Simulation summary

[PBEsol] Cu3TaSe3Te (R3m): volume of the conventional unit cell (hexagonal axes, 24 atoms) = 544.6 Å³
[r2SCAN+rVV10] C7H5N3O6 (P-1, triclinic): cell volume V = 417.9 Å³, number of atoms in the cell = 42
[PBEsol] MgIr2Al (Fm-3m, cubic): volume of the conventional unit cell (Z = 4) = 221.5 Å³
[PBEsol] In2GaN2As (Imm2): conventional cell volume = 210.2 Å³, number of atoms in the cell = 12
[r2SCAN] ScTiMoN (R3m, rhombohedral): volume of the unit cell (hexagonal axes, Z = 3) = 168.7 Å³
[r2SCAN0] KTaO2 (P63/mmc, hexagonal): unit cell volume = 98.98 Å³, number of atoms in the cell = 8
[MACE-MPA-0 (machine-learned potential)] Y3AlN4 (R-3m, rhombohedral): volume of the unit cell (hexagonal axes, 24 atoms) = 315.8 Å³
[r2SCAN] Nb4Mo2Si3Ge (Amm2): conventional cell volume = 310.9 Å³, number of formula units Z = 2
[PET-MAD-S 1.6+D3(BJ) (machine-learned potential)] Ba2Ag5BiSe5S (Cm): unit cell volume (Z = 2) = 707.3 Å³
[PBEsol] ZrCoGe2 (P4/nmm): volume of the conventional unit cell = 125.1 Å³, number of formula units Z = 2
[PBEsol] Ta2V3Ni (R-3m): unit cell volume (hexagonal axes) = 253.5 Å³, number of atoms in the cell = 18, volume per atom = 14.08 Å³
[PBEsol] Dy3PdIn5 (P-62m): conventional cell volume (Z = 1) = 214.0 Å³
[PBEsol] Ba2TaSnO6 (P4/mmm, tetragonal): volume of the conventional unit cell = 144.2 Å³, number of atoms in the cell = 10
[r2SCAN] MoTcB2C (P63mc): unit-cell volume (Z = 2) = 95.50 Å³
[PET-OMat-S (machine-learned potential)] NiCu3 (P4/mmm, tetragonal): volume of the conventional unit cell = 45.88 Å³, number of formula units Z = 1, volume per atom = 11.47 Å³
[r2SCAN+rVV10] TiO(CO3) (Pnma, orthorhombic): conventional cell volume = 264.7 Å³, number of formula units Z = 4